Ga12CoU4 (Im-3m); DFT-r2SCAN; heat capacity at constant volume (50 K): 146 J/(mol K); heat capacity at constant volume (100 K): 304 J/(mol K); heat capacity at constant volume (200 K): 388 J/(mol K); heat capacity at constant volume (298 K): 406 J/(mol K); heat capacity at constant volume (600 K): 420 J/(mol K); heat capacity at constant volume (1000 K): 423 J/(mol K)
K2LiN3H6 (P4_2/m); DFT-r2SCAN; heat capacity at constant volume (50 K): 41 J/(mol K); heat capacity at constant volume (100 K): 95 J/(mol K); heat capacity at constant volume (200 K): 160 J/(mol K); heat capacity at constant volume (298 K): 190 J/(mol K); heat capacity at constant volume (600 K): 224 J/(mol K); heat capacity at constant volume (1000 K): 246 J/(mol K)
CuSc3O (Cmcm); DFT-r2SCAN; heat capacity at constant volume (50 K): 20.5 J/(mol K); heat capacity at constant volume (100 K): 61.0 J/(mol K); heat capacity at constant volume (200 K): 100.0 J/(mol K); heat capacity at constant volume (298 K): 112.5 J/(mol K); heat capacity at constant volume (600 K): 121.5 J/(mol K); heat capacity at constant volume (1000 K): 123.5 J/(mol K)
C9H7NO4Zn (C2/c); r²SCAN+rVV10; heat capacity at constant volume (50 K): 33 J/(mol K); heat capacity at constant volume (100 K): 90 J/(mol K); heat capacity at constant volume (200 K): 169 J/(mol K); heat capacity at constant volume (298 K): 229 J/(mol K); heat capacity at constant volume (600 K): 359 J/(mol K); heat capacity at constant volume (1000 K): 442 J/(mol K)
SnHgCu2SeS3 (Cm); DFT-r2SCAN; heat capacity at constant volume (50 K): 72.8 J/(mol K); heat capacity at constant volume (100 K): 127.2 J/(mol K); heat capacity at constant volume (200 K): 172.8 J/(mol K); heat capacity at constant volume (298 K): 186.4 J/(mol K); heat capacity at constant volume (600 K): 196.0 J/(mol K); heat capacity at constant volume (1000 K): 198.4 J/(mol K)
Ba2SiTe4 (P2_1/m); r²SCAN+rVV10; heat capacity at constant volume (50 K): 100.8 J/(mol K); heat capacity at constant volume (100 K): 137.2 J/(mol K); heat capacity at constant volume (200 K): 160.3 J/(mol K); heat capacity at constant volume (298 K): 167.3 J/(mol K); heat capacity at constant volume (600 K): 172.9 J/(mol K); heat capacity at constant volume (1000 K): 173.6 J/(mol K)
PdMg6O8 (Fm-3m); DFT-r2SCAN; heat capacity at constant volume (50 K): 12 J/(mol K); heat capacity at constant volume (100 K): 68 J/(mol K); heat capacity at constant volume (200 K): 201 J/(mol K); heat capacity at constant volume (298 K): 274 J/(mol K); heat capacity at constant volume (600 K): 345 J/(mol K); heat capacity at constant volume (1000 K): 363 J/(mol K)
Be4TeO7 (F-43m); DFT-r2SCAN; heat capacity at constant volume (50 K): 8 J/(mol K); heat capacity at constant volume (100 K): 36 J/(mol K); heat capacity at constant volume (200 K): 109 J/(mol K); heat capacity at constant volume (298 K): 169 J/(mol K); heat capacity at constant volume (600 K): 253 J/(mol K); heat capacity at constant volume (1000 K): 281 J/(mol K)
Ca4Al2Si2O11 (C2); DFT-r2SCAN; heat capacity at constant volume (50 K): 34 J/(mol K); heat capacity at constant volume (100 K): 125 J/(mol K); heat capacity at constant volume (200 K): 260 J/(mol K); heat capacity at constant volume (298 K): 336 J/(mol K); heat capacity at constant volume (600 K): 426 J/(mol K); heat capacity at constant volume (1000 K): 454 J/(mol K)
CaSeO3 (Pnma); DFT-r2SCAN; heat capacity at constant volume (50 K): 18.0 J/(mol K); heat capacity at constant volume (100 K): 46.5 J/(mol K); heat capacity at constant volume (200 K): 80.0 J/(mol K); heat capacity at constant volume (298 K): 97.0 J/(mol K); heat capacity at constant volume (600 K): 116.0 J/(mol K); heat capacity at constant volume (1000 K): 121.5 J/(mol K)
InAuCu2S4 (I-42m); DFT-r2SCAN; heat capacity at constant volume (50 K): 64.8 J/(mol K); heat capacity at constant volume (100 K): 116.0 J/(mol K); heat capacity at constant volume (200 K): 168.0 J/(mol K); heat capacity at constant volume (298 K): 184.0 J/(mol K); heat capacity at constant volume (600 K): 195.2 J/(mol K); heat capacity at constant volume (1000 K): 198.4 J/(mol K)
elpasolite Cs2LiYCl6 (Fm-3m); r²SCAN+rVV10; heat capacity at constant volume (50 K): 109 J/(mol K); heat capacity at constant volume (100 K): 180 J/(mol K); heat capacity at constant volume (200 K): 226 J/(mol K); heat capacity at constant volume (298 K): 238 J/(mol K); heat capacity at constant volume (600 K): 247 J/(mol K); heat capacity at constant volume (1000 K): 248 J/(mol K)
stillwellite-type LaSiBO5 (P3_1); DFT-r2SCAN; heat capacity at constant volume (50 K): 17.6 J/(mol K); heat capacity at constant volume (100 K): 48.0 J/(mol K); heat capacity at constant volume (200 K): 92.8 J/(mol K); heat capacity at constant volume (298 K): 123.2 J/(mol K); heat capacity at constant volume (600 K): 170.4 J/(mol K); heat capacity at constant volume (1000 K): 187.2 J/(mol K)
Cr5ZnSe8 (F-43m); DFT-r2SCAN; heat capacity at constant volume (50 K): 92 J/(mol K); heat capacity at constant volume (100 K): 216 J/(mol K); heat capacity at constant volume (200 K): 304 J/(mol K); heat capacity at constant volume (298 K): 328 J/(mol K); heat capacity at constant volume (600 K): 343 J/(mol K); heat capacity at constant volume (1000 K): 347 J/(mol K)
Sr4Hf3SnO12 (P-1); DFT-r2SCAN; heat capacity at constant volume (50 K): 82 J/(mol K); heat capacity at constant volume (100 K): 202 J/(mol K); heat capacity at constant volume (200 K): 342 J/(mol K); heat capacity at constant volume (298 K): 406 J/(mol K); heat capacity at constant volume (600 K): 470 J/(mol K); heat capacity at constant volume (1000 K): 488 J/(mol K)
Ba5Te4Se (Immm); r²SCAN+rVV10; heat capacity at constant volume (50 K): 156 J/(mol K); heat capacity at constant volume (100 K): 219 J/(mol K); heat capacity at constant volume (200 K): 241 J/(mol K); heat capacity at constant volume (298 K): 246 J/(mol K); heat capacity at constant volume (600 K): 249 J/(mol K); heat capacity at constant volume (1000 K): 249 J/(mol K)